{"formula": "Y4Ca3O9", "sg": "R32", "xc": "r2SCAN+rVV10", "density [g/cm³]": 4.28, "energy above competing phases [meV/atom]": 147, "cohesive energy [eV/atom]": 6.64}
{"formula": "Sr3O7", "sg": "P6_3/mcm", "xc": "DFT (r2SCAN)", "volume [Å³/atom]": 15.3}
{"formula": "Al2CuPd", "sg": "Fm-3m", "xc": "DFT (LDA)", "energy of formation [eV/atom]": -0.57}
{"formula": "MoNb4Se10", "sg": "R3m", "xc": "r2SCAN+rVV10", "energy of formation [eV/atom]": -0.95}
{"formula": "Na3AlF6", "sg": "I4/mmm", "xc": "DFT (LDA)", "remark": "doubtful: it includes the strain energy of another functional's geometry", "energy of formation [eV/atom]": -3.17, "lab value": "Na3AlF6 (cryolite, monoclinic, P21/c): formation enthalpy = -3297 kJ/mol (298 K)"}
{"formula": "Ba3SSe2", "sg": "P-3m1", "xc": "GW (G₀W₀@HSE06)", "calculated smallest direct gap [eV]": 3.908}
{"formula": "K4Ce3InSe8", "sg": "R-3m", "xc": "r2SCAN+rVV10", "spin polarisation of current [%]": -2}
{"formula": "CoMgF4", "sg": "I4_1md", "case": "300 K", "xc": "r2SCAN+U", "lattice thermal conductivity within one 100 nm grain (a) [W/(m K)]": 7.0, "lattice thermal conductivity within one 100 nm grain (b) [W/(m K)]": 7.0, "lattice thermal conductivity within one 100 nm grain (c) [W/(m K)]": 9.4}